DFT results

PdGeSeS2 in C2/m, no. 12, at 300 kelvin / r²SCAN+rVV10 / median group speed of heat-carrying modes in the direction of best heat conduction 2.3 km/s / median heat-carrier lifetime in the most thermally conductive direction 18 ps
PdSeO3 in C2/m, at 300 K / r²SCAN+rVV10 / median speed of the phonons responsible for heat conduction along the hardest heat-flow direction 1.3 km/s / median lifetime of the phonons responsible for heat conduction along the hardest heat-flow direction 17 ps
NiMnO2(OH) in Cmc2_1, no. 36, at 600 kelvin / r²SCAN+U / median group speed of heat-carrying modes in the direction of best heat conduction 3.3 km/s / median heat-carrier lifetime in the most thermally conductive direction 2.9 ps
Sc3In3HfSe8 in R-3m, no. 166, at 300 kelvin / r²SCAN+rVV10 / median speed of the phonons responsible for heat conduction along the hardest heat-flow direction 1.2 km/s / median lifetime of the phonons responsible for heat conduction along the hardest heat-flow direction 8.2 ps